Computed values

hexagonal BErPt2 (P6_222, #180) was studied in r2SCAN meta-GGA (remark: 4f moments left out), where its net moment equals 0.00 μB per formula unit.
orthorhombic AgGaS5Zn3 (C222_1, #20) was studied in r2SCAN+rVV10, where its net moment equals 0.00 μB per formula unit.
Within r2SCAN+rVV10, trigonal bismuth tellurium bromide (P3m1, #156) is found to have a net moment of 0.00 μB per formula unit.
Within HSE06+D3, trigonal dithallium selenide (P31m, #157) is found to have a net moment of 0.00 μB per formula unit.
ferrocolumbite (ferrous niobate) was studied in r2SCAN+U (remark: the magnetic order is undecided), where its net moment equals 0.00 μB per formula unit.
orthorhombic Fe2Ir (Cmcm, #63) was studied in r2SCAN meta-GGA (remark: not the ground state; doubtful), where its net moment equals 5.55 μB per formula unit.
rhombohedral La3MoO6 (R-3, #148) was studied in r2SCAN+U, where its net moment equals 0.00 μB per formula unit.
TiV2S3Se3 (P3m1) was studied in r2SCAN+D3(BJ) (remark: another spin order may be lower), where its net moment equals 2.08 μB per formula unit.
rhombohedral As48GeLa4Rh4Ru11 (R-3, #148) was studied in r2SCAN meta-GGA, where its net moment equals 0.00 μB per formula unit.
Within r2SCAN meta-GGA, TlBaAcCuO5 (P21) is found to have a net moment of 0.00 μB per formula unit.
Within r2SCAN meta-GGA, orthorhombic AlP3Zn (Pnn2, #34) is found to have a net moment of 0.00 μB per formula unit.
Within HSE06 hybrid DFT, tetragonal BeCdP4Sn2 (I-4, #82) is found to have a net moment of 0.00 μB per formula unit.
Within r2SCAN meta-GGA, Mg3ScN3 (P31) is found to have a net moment of 0.00 μB per formula unit.
cubic CoCr4O8Zn (F-43m, #216) was studied in HSE06 hybrid DFT (remark: other calculations of this phase find no net moment), where its net moment equals 15.00 μB per formula unit.
TiReTc2 (I4/mmm) was studied in r2SCAN meta-GGA, where its net moment equals 0.00 μB per formula unit.
Within r2SCAN+D3, rhombohedral Cd5Se2Te3 (R3m, #160) is found to have a net moment of 0.00 μB per formula unit.
Within r2SCAN meta-GGA, ZrAl3-type Pd3Tl is found to have a net moment of 0.00 μB per formula unit.
LiAgO (I4/mmm) was studied in r2SCAN+rVV10, where its net moment equals 0.00 μB per formula unit.
tetragonal Fe3LaSi (P4/nmm, #129) was studied in GGA-PBE, where its net moment equals 0.00 μB per formula unit.
cubic Pd7Te (Fm-3m, #225) was studied in r2SCAN meta-GGA, where its net moment equals 0.00 μB per formula unit.
Within SCAN, tetragonal Co2Sn3 (P-4c2, #116) (remark: doubtful; another spin order may be lower) is found to have a net moment of 1.86 μB per formula unit.
Within r2SCAN meta-GGA, rhombohedral B2O6SrZr (R-3, #148) is found to have a net moment of 0.00 μB per formula unit.
Within r2SCAN meta-GGA, hexagonal Be2C3W2 (P-6m2, #187) is found to have a net moment of 0.00 μB per formula unit.
CuNiRh2F12 (P-1) was studied in HSEsol (remark: another spin order may be lower), where its net moment equals 5.00 μB per formula unit.